Calculated properties

Crystal & Symmetry & Case & Method & Remark & Result \\
\hline
monoclinic InAlGa2Mn2 & Cm & - & PBEsol+DMFT & - & largest paramagnetic-state d-shell local moment at long times 1.580 μB; maximum equal-time d-shell moment 2.434 μB; QP mass enhancement 3.300 \\
rhombohedral SnCrSe3 & R-3 & - & HSE06 & - & calculated energy gap 0.00 eV \\
Rb2SrThS4 & P2/m & Nb on Th's site & r2SCAN+rVV10 with HSE06 band edges & further charges may be stable & ZPL of the conduction-band-to-defect transition (initial charge state +1) 1.63 eV; reorganization energy for electron capture by the q = +1 defect 0.50 eV; avg. phonon energy (e⁻ capture at q = +1) 34 meV; lower limit of the Huang-Rhys parameter for electron capture at q = +1 14.7; classical activation energy for non-radiative electron capture by a centre of charge +1 0.65 eV; PL peak position for radiative electron capture by the +1 charge state 1.14 eV \\
rock-salt LaTe & Fm-3m & (111) surface, ending in Te over La and, on the other side, ending in La over Te & r2SCAN+rVV10 & - & mean specific surface energy 1.20 J/m^2; directionally averaged mean tensile surface stress f 0.3 N/m \\
tetragonal Rh4NiSr2Sb3 & P-4m2 & - & r²SCAN & - & Ni-projected spin moment magnitude from a calculation with spin-orbit coupling 0.77 μB; total ms (with SOC) 0.91 μB per formula unit \\
orthorhombic SnGe8C3 & Pmm2 & - & r2SCAN+SOC & doubtful: it includes the strain energy of another functional's geometry & heat of formation 0.75 eV atom⁻¹ \\
tetragonal In8FeLa2 & P4/mmm & Ni dopant on a Fe site, site fraction 1/4 & HSE06 & not the ground state & density of states within about 0.4 eV of the Fermi energy 0.377 states/eV per atom; degree of spin polarisation around EF -2.69 %; max. atomic spin moment ms 3.111 μB \\
trigonal Au6Ba2Ge & P-3m1 & - & r²SCAN & - & electric field gradient Vzz at Ba -3.86 ×10²¹ V/m²; (Vxx − Vyy)/Vzz at the Ba site 0.00; Ba quadrupolar coupling constant CQ (absolute value) 22.0 MHz; max. NQR freq. (Ba) 11.0 MHz; electric field gradient Vzz at Ge 3.35 ×10²¹ V/m²; (Vxx − Vyy)/Vzz at the Ge site 0.00 \\
tetragonal magnesium cyanamide (MgCN2) & I-42d & - & r²SCAN & - & modulus of elasticity in shear 17.4 GPa; Young's modulus (Y) 47.5 GPa; Poisson's ratio 0.37; theoretical density 1.94 g/cm^3; bulk modulus under hydrostatic loading 39.9 GPa; Ranganathan–Ostoja-Starzewski anisotropy index 2.7 \\
tetragonal Sr2BaSbN & P4/mmm & - & r2SCAN+rVV10 & - & N 2p orbital occupancy per atom 4.9; mean energy of the filled nitrogen 2p states measured from the Fermi level -1.48 eV \\
monoclinic Sr4Te2SeS & P2/m & - & r2SCAN+rVV10 & - & modulus of elasticity in shear 27.6 GPa; Young's modulus (Y) 68.0 GPa; Poisson's ratio 0.23; theoretical density 4.55 g/cm^3; bulk modulus under hydrostatic loading 42.5 GPa; Ranganathan–Ostoja-Starzewski anisotropy index 0.72 \\
amorphous Ge7S55Te38 & - & - & r2SCAN+rVV10 & a learned potential made the glass & specific heat capacity in the harmonic approximation at 100 K 0.225 J/g·K; specific heat capacity in the harmonic approximation at 150 K 0.271 J/g·K; specific heat capacity in the harmonic approximation at 200 K 0.297 J/g·K; specific heat capacity in the harmonic approximation at 250 K 0.313 J/g·K; specific heat capacity in the harmonic approximation at room temperature 0.323 J/g·K; specific heat capacity in the harmonic approximation at 400 K 0.334 J/g·K \\